Calculated properties

A substitutional H impurity at the O site (HO) in amorphous La<sub>2</sub>Hf<sub>2</sub>O<sub>7</sub> (arithmetic mean over sites) was studied in DFT-HSE06 (remark: this method failed its lab check; a learned potential made the glass; the carrier often lies away from the defect), where its (0/1+) donor level above the valence band equals 4.48 eV, its (0/1+) donor level below the conduction band equals 0.85 eV, its (1−/0) acceptor level above the valence band equals 4.38 eV, its (1−/0) acceptor level below the conduction band equals 0.95 eV, its (1−/1+) transition level above the valence band equals 4.43 eV and its (1−/1+) transition level below the conduction band equals 0.90 eV.
Within DFT-HSE06, a H interstitial defect (H<sub>i</sub>) in Sc<sub>2</sub>TeO<sub>6</sub> (space group P4<sub>2</sub>/mnm) is found to have a (1−/1+) transition level above the valence band of 3.04 eV and a (1−/1+) transition level below the conduction band of 1.31 eV.
The F-As pair (FC–AsSi) in 4H-SiC (space group P6<sub>3</sub>mc) was studied in DFT-HSE06, where its (1+/2+) double donor level above the valence band equals 1.96 eV, its (1+/2+) double donor level below the conduction band equals 1.18 eV, its (0/1+) donor level above the valence band equals 2.45 eV and its (0/1+) donor level below the conduction band equals 0.69 eV.
Within DD-RSH-CAM, a vacancy on the O sublattice (VO) in CaNb<sub>2</sub>O<sub>4</sub> (space group Pbcm) (4d site at (0.49, 0.64, 0.25)) is found to have a (1−/0) acceptor level above the valence band of 1.48 eV, a (1−/0) acceptor level below the conduction band of 0.77 eV, a (2−/1−) double acceptor level above the valence band of 2.14 eV and a (2−/1−) double acceptor level below the conduction band of 0.11 eV.